GaCrY2C (P4/mmm) by DFT (r2SCAN) => reflectance trough wavelength 420 nm, reflectivity at the bottom of the spectral dip 45 %